DFT results

With GGA-PBEsol, we obtain for the Mg-Cu-Zn compound MgCuZn2 (space group I-4m2, tetragonal) (lattice fixed to that of MgAgZn2) a resistivity times mean free path, ρλ (in the basal plane) of 9.820 10⁻¹⁶ Ω m² and a resistivity times mean free path, ρλ (along c) of 10.38 10⁻¹⁶ Ω m². With r²SCAN, we obtain for the Ca-Cu-Zn compound CaCuZn2 (space group R3m, rhombohedral) a resistivity times mean free path, ρλ (in the basal plane) of 8.541 10⁻¹⁶ Ω m² and a resistivity times mean free path, ρλ (along c) of 21.22 10⁻¹⁶ Ω m².